Computed values

MoVSe4 (Pm, No. 6), freestanding sheet, number of layers: 2 by r2SCAN+D3(BJ) -> cleavage energy Ecl 0.5 J/m²
Pd2RhTe6 (P-31m, No. 162) by r2SCAN+rVV10 -> density of states at the Fermi level with spin-orbit coupling 0.32 per eV per atom
Na6Ge2S7 (C2/c), electrons by r2SCAN+SOC -> Seebeck coefficient at 300 K and a carrier concentration of 1e+18 cm⁻³ -391 uV/K, Seebeck coefficient at 300 K and a carrier concentration of 1e+19 cm⁻³ -201 uV/K, Seebeck coefficient at 300 K and a carrier concentration of 1e+20 cm⁻³ -57 uV/K
HoHg3 (P63/mmc, No. 194) by DFT (r2SCAN) -> compression modulus 72 GPa
ε-Bi2O3, bismuth vacancy defect (VBi) by r2SCAN with HSE06 band edges -> number of singly occupied orbitals in the +3 charge state 0.00, number of singly occupied orbitals in the +2 charge state 1, number of singly occupied orbitals in the +1 charge state 2, number of singly occupied orbitals in the 0 charge state 1, number of singly occupied orbitals in the -1 charge state 0.00, number of singly occupied orbitals in the -3 charge state 0.00
CsSrCo2Br8 (P-1) by r2SCAN+U+rVV10 -> mean atomic volume 34 Å³/atom
Ba3ZrFe2O9 (P-3m1, No. 164), sulfur at the oxygen position (SO) (next to 2 Fe), with 3.7% sulfur by PBEsol+DMFT (remark: doubtful: the cells may differ in a second way, such as a distortion that only some of them made, so their differences needn't come from the stated change) -> max. long-lived d moment (PM state) 4.207 μ_B, highest instantaneous on-site magnetic moment of the d electrons 4.299 μ_B
Sr2PtPd3 (R-3m, No. 166), biaxially strained by -0.8% in the (10-10) plane by DFT (r2SCAN) -> lowest q = 0 optical phonon frequency ν_opt (minus sign if imaginary) 77.43 cm^-1
Nb2CoNi3Si4 (C222) by DFT (PBEsol) -> compression modulus 211 GPa
Hf6N2O (P-31m, No. 162), at 5 gigapascals by HISS -> electronic DOS in a window of about ±0.2 eV centered on the Fermi energy 0.480 states/eV per atom
SmRhSn (P-62m), dilute Sc solute by DFT (r2SCAN) (remark: it replaces Sm; with a chemical potential of -1.79 eV for the replaced atom) -> solution energy referenced to the solute's elemental chemical potential -1.46 eV
IrPt2Sb6 (P-31m) by DFT (r2SCAN) -> reflectivity (450 nm) 62 %, reflectivity (550 nm) 58 %, reflectivity (633 nm) 56 %, reflectivity (650 nm) 56 %
Ba2Ag3ZnBi4 (P-4m2, No. 115) by r2SCAN+rVV10 -> (ρλ)_max (worst transport axis) 993 ×10⁻¹⁶ Ω m²
h-BN (P63/mmc, No. 194), lithium at the boron position (LiB) by hybrid DFT (HSE06) -> E_ZPL (electron capture, initial charge 0) 2.99 eV, dFC (electron capture, initial charge state 0) 0.57 eV, average phonon energy ⟨ħω⟩ for electron trapping at a defect of charge 0 114 meV, lower-bound Huang-Rhys factor for capture of an electron by the defect with charge 0 5.0, classical NMP barrier (e⁻ capture, initial charge state 0) 2.54 eV, PL peak position for radiative electron capture by the 0 charge state 2.41 eV
Fd-3m YIr2(100) on R-3m Sb(0001) by r2SCAN+rVV10 -> work per unit area to separate the interface into two free surfaces 2.26 J/m², shortest interatomic distance across the interface 2.57 angstrom, junction contact potential -0.503 eV
HfSnSe3S (Cm, No. 8) by rVV10 -> E_form -0.9 eV/atom